First-principles data

DFT-PBEsol gives La4Bi3Te (space group P2/c, #13) a volume of the conventional unit cell (16 atoms) of 553.7 Å³.
DFT (LDA) gives hcp Ti a unit cell volume of 32.24 Å³ and a number of atoms in the cell of 2.
PW91 predicts that PbSiC2 (space group P3m1, #156) has a cell volume V of 58.66 Å³, a number of atoms in the cell of 4 and a volume per atom of 14.66 Å³.
PET-OMat-S (machine-learned potential) gives CSi3 (space group P-6m2) a cell volume V (Z = 2) of 118.4 Å³ and a volume per atom of 14.80 Å³.